MnCeRb2O4 (P2/m) | r2SCAN+U | computed least direct gap: 1.56 eV